Formula  Symmetry  Functional  Static refractive index n(0)  Electronic contribution to the dielectric constant  Refractive index at a wavelength of 589 nm  Optical birefringence (λ → ∞)  Birefringence at a wavelength of 589 nm  Lowest photon energy with direct absorption coefficient α$_{dir}$ ≥ 1 μm⁻¹ [eV]
UCa2K3Se6  No. 12  r2SCAN+rVV10 shifted to the HSE06 gap  2.21  4.88  2.37  0.091  0.137  2.83
Tl$_3$Pr$_2$TmTe$_6$  C2/m  r2SCAN+rVV10 shifted to the HSE06 gap  3.02  9.10  3.60  0.024  0.023  2.16